Computed values

[BLYP] sodium trihydrogen selenite (NaH3Se2O6) (No. 14): unit cell volume = 334.6 Å³, number of atoms in the cell = 24, volume per atom = 13.94 Å³
[HSE06] La-Au-Ga compound LaAuGa6 (No. 123): conventional cell volume = 159.0 Å³, number of formula units Z = 1
[PBEsol] ordered Cs0.5Rb1.5CdPb (No. 6): unit cell volume = 339.6 Å³, number of atoms in the cell = 8
[r²SCAN+U] PrMnO4 (praseodymium manganese oxide) (No. 141): conventional cell volume = 349.7 Å³, number of atoms in the cell = 24
[PBE+D3] chalcopyrite ZnSiAs2 (I-42d): cell volume (Z = 4) = 341.3 Å³
[optB88-vdW] niobium (Nb) (No. 229): unit cell volume = 36.55 Å³, number of atoms in the cell = 2, volume per atom = 18.27 Å³
[PBEsol] Ga2ScB2N5 (No. 160): volume of the unit cell (hexagonal axes) = 289.4 Å³, number of formula units Z = 3
[BEEF-vdW] Hf-Co-Ga compound Hf2CoGa8 (No. 123): cell volume V (11 atoms) = 185.4 Å³
[r²SCAN] fluorite-type PtAl2 (Fm-3m): volume of the conventional unit cell = 205.5 Å³, number of formula units Z = 4
[MS-B86bl] Ti-Ru-Rh compound Ti4RuRh (No. 123) (remark: doubtful: the cell isn't fully relaxed): cell volume (6 atoms) = 91.74 Å³
[r²SCAN] Heusler Cu2HfAl (Fm-3m): unit cell volume (Z = 4) = 233.6 Å³, volume per atom = 14.60 Å³
[r²SCAN+U] Pt4V2O9 (platinum vanadium oxide) (No. 15): volume of the unit cell (60 atoms) = 739.2 Å³
[r²SCAN] HfTiW4 (F-43m): unit cell volume (24 atoms) = 424.6 Å³
[PBEsol] Sn3GeO8 (R-3): unit cell volume (hexagonal axes) = 378.9 Å³, number of atoms in the cell = 36
[HSE06] BaSrTiSe4 (barium strontium titanium selenide) (No. 11): conventional cell volume = 429.0 Å³, number of formula units Z = 2
[MACE-MPA-0+D3(BJ) (machine-learned potential)] BaMgTi2O6 (barium magnesium titanium oxide) (No. 25): unit cell volume (Z = 1) = 131.8 Å³, volume per atom = 13.18 Å³
[PBEsol] Mn3ZnS2Te2 (No. 6): volume of the conventional unit cell = 182.9 Å³, number of formula units Z = 1
[r²SCAN] In5Ge3 (indium germanide) (No. 115): volume of the conventional unit cell (72 atoms) = 1819 Å³
[r²SCAN] SbGeSi6 (R3): unit cell volume (hexagonal axes) = 484.1 Å³, number of formula units Z = 3, volume per atom = 20.17 Å³
[HSE06] CsScW2O8 (P-3m1): conventional cell volume (Z = 1) = 247.6 Å³
[PBEsol] WHfTiS6 (tungsten hafnium titanium sulfide) (No. 149): unit cell volume (9 atoms) = 170.1 Å³
[r²SCAN] Ru2Ga (I4/mmm): cell volume = 82.68 Å³, number of atoms in the cell = 6, volume per atom = 13.78 Å³
[PET-OMAD-S (machine-learned potential)] marcasite iron disulfide (No. 58): volume of the conventional unit cell (6 atoms) = 77.98 Å³, volume per atom = 13.00 Å³
[r²SCAN+rVV10] RbTiTe2 (rubidium titanium telluride) (No. 166): conventional cell volume (hexagonal axes) = 374.6 Å³, number of formula units Z = 3